Computed values

(103) VBaSi$_2$O$_7$ surface (I4/m), top layer O, then O, O and BaSiO, from the bulk band edges / r²SCAN+U / surface IP 6.37 eV
(100) η-Pd$_2$Zr$_4$O surface, top layer Zr, then 2 Pd and, on the other side, top layer 4 Zr, then Zr / r²SCAN / surface energy averaged over both terminations 1.87 J m⁻² / azimuthally averaged mean surface stress (tensile > 0) 1.8 N/m
SrTeO$_3$ (C2) / r²SCAN shifted to the HSE06 gap / index of refraction at 589 nm for light polarized 9° from the c-axis 1.84 / n(589 nm) nearly ⊥ bc 1.90 / refractive index along the b axis at 589 nm 1.94
CrBi$_2$Tl$_3$Se$_6$ (C2/m) / r²SCAN+rVV10 / occupation n_6s per Tl atom 1.9 / occupied Tl 6s band center relative to the valence band maximum -5.06 eV / occupation n_6p per Tl atom 1.0 / occupation n_6s per Bi atom 2.0 / occupied Bi 6s band center relative to the valence band maximum -10.56 eV / occupation n_6p per Bi atom 2.3
glassy iron-cobalt-silicon-phosphorus (48 at.% Fe, 22 at.% Co, 5 at.% Si and 25 at.% P) / r²SCAN (remark: a learned potential made the glass) / harmonic specific heat at 100 K 0.246 J g⁻¹ K⁻¹ / harmonic specific heat at 150 K 0.345 J g⁻¹ K⁻¹ / harmonic specific heat at 200 K 0.401 J g⁻¹ K⁻¹ / harmonic specific heat at 250 K 0.434 J g⁻¹ K⁻¹ / harmonic specific heat at 300 K 0.455 J g⁻¹ K⁻¹ / harmonic specific heat at 400 K 0.477 J g⁻¹ K⁻¹
PtHoSb (F-43m) / r²SCAN / calculated density 11.40 g/cm³ / E$_{compound}$ − E$_{competing}$ phases -194 meV/atom
ordered Hg$_{0.25}$Cd$_{0.75}$S$_{0.75}$Te$_{0.25}$ (R3m) / PET-MAD-S 1.6 (machine-learned potential) / compression modulus 53 GPa
NiCr2O6 (P-1) / r²SCAN+U / occupation n_3d per Ni atom 8.1 / occupied Ni 3d band center relative to the valence band maximum -2.90 eV / occupation n_3d per Cr atom 3.9 / occupied Cr 3d band center relative to the valence band maximum -4.10 eV / occupation n_2p per O atom 4.8 / occupied O 2p band center relative to the valence band maximum -3.65 eV
ordered Ba$_{0.5}$Sr$_{0.5}$Mg$_5$ (Pmmm) / r²SCAN / G 20.4 GPa / Young's modulus 49.8 GPa / Poisson ratio (ν) 0.22 / calculated density 2.27 g/cm³ / modulus of hydrostatic compression 29.9 GPa / universal anisotropic index 0.34
Ga$_3$Rh$_2$Y (P6/mmm) / r²SCAN / mean Bader basin volume V$_{Bader}$ of Y 16.3 Å^3 / mean Bader basin volume V$_{Bader}$ of Rh 19.2 Å^3 / mean Bader basin volume V$_{Bader}$ of Ga 15.6 Å^3
AlTa$_4$Ge (I422) / r²SCAN / electronic DOS in a window of about ±0.4 eV centered on the Fermi energy 0.568 states/eV per atom
(11-20) B$_2$AsP surface (P3m1) / r²SCAN+rVV10 / γ$_{surf}$ 1.63 J m⁻²
AuPtCa$_2$ (P2$_1$/m) / r²SCAN / CIELAB lightness L* 74 / CIE a* -4 / b* (CIELAB color) 5 / CIELAB chroma C* 6
Ruddlesden-Popper Cr$_2$Sr$_3$O$_7$ / r²SCAN+U / elastic modulus c$_{11}$ 237 GPa / elastic modulus c$_{12}$ 111 GPa / elastic modulus c$_{13}$ 94.5 GPa / elastic modulus c$_{33}$ 272 GPa / elastic modulus c$_{44}$ 79.1 GPa / elastic modulus c$_{66}$ 106 GPa
C$_{13}$H$_{16}$O (Cc) / r²SCAN+rVV10 / hull distance 136 meV/atom / cohesive energy 4.80 eV/atom / calculated density 1.28 g/cm³
WSeS (P-3m1), substitutional promethium on the tungsten site / r²SCAN+rVV10 with HSE06 band edges (remark: further charges may be stable; 4f levels left out) / charge-state transition level (0/-) referenced to the VBM 0.32 eV / charge-state transition level (0/-) under the CBM 1.07 eV